DFT results

[PET-OMat-S (machine-learned potential)] VW (space group R-3m): unit cell volume (hexagonal axes) = 91.48 Å³, number of atoms in the cell = 6, volume per atom = 15.25 Å³
[Tersoff (force field)] R8 elemental silicon: cell volume V (hexagonal axes) = 436.7 Å³, number of atoms in the cell = 24, volume per atom = 18.19 Å³
[DFT (PBE)] Ga3NAs2 (space group P3m1, No. 156): volume of the unit cell (Z = 1) = 117.8 Å³, volume per atom = 19.63 Å³
[DFT (PBEsol)] Bi12TiO20 (space group I23, No. 197): conventional cell volume = 1043 Å³, number of formula units Z = 2, volume per atom = 15.81 Å³
[HSE06+D3] In2S2Se (space group R-3m): unit-cell volume (hexagonal axes) = 353.8 Å³, number of formula units Z = 3
[PET-OMat-S (machine-learned potential)] Mn2PtGe (space group P4/mmm, No. 123): cell volume V = 55.48 Å³, number of formula units Z = 1
[DFT (PBE)] Hf3Zr5Si8 (space group Pm): unit cell volume = 280.6 Å³, number of formula units Z = 1, volume per atom = 17.54 Å³
[HSE06 hybrid DFT] MgAlCrS4 (space group Imma, No. 74): unit-cell volume = 525.0 Å³, number of formula units Z = 4, volume per atom = 18.75 Å³